## Ag8Cd3ZnSi4Te8Se8 (space group C2)
r²SCAN+rVV10 results
net magnetic moment: 0.00 μB/formula unit

## NbCoNi2Al4 (space group P4/mmm)
PBEsol results
remark: another spin order may be lower
net magnetic moment: 0.92 μB/formula unit

## Mg2HgAs2 (space group Ibca)
r²SCANh results
net magnetic moment: 0.00 μB/formula unit

## BiIn2S4 (space group Imma)
r²SCAN+rVV10 results
net magnetic moment: 0.00 μB/formula unit

## AlCo2 (space group Fd-3m)
HSE06 results
remark: another spin order may be lower
net magnetic moment: 3.50 μB/formula unit

## Nb2Mo2C3 (space group C2/m)
r2SCAN results
net magnetic moment: 0.00 μB/formula unit

## CsCuThSe3 (space group Cmcm)
PBE results
net magnetic moment: 0.00 μB/formula unit

## Ba3Co2O6 (space group I4/mmm)
LDA results
remark: other calculations of this phase find no net moment
net magnetic moment: 5.77 μB/formula unit

## Ta2WC2 (space group Immm)
r2SCAN results
net magnetic moment: 0.00 μB/formula unit

## perovskite GdScO3
B1WC results
remark: other calculations of this phase find no net moment
net magnetic moment: 7.0 μB/formula unit

## Ti19Ge4N16 (space group R-3m)
r2SCAN results
net magnetic moment: 0.00 μB/formula unit

## Li5Cr3O8 (space group P1)
r²SCAN+U results
net magnetic moment: 7.00 μB/formula unit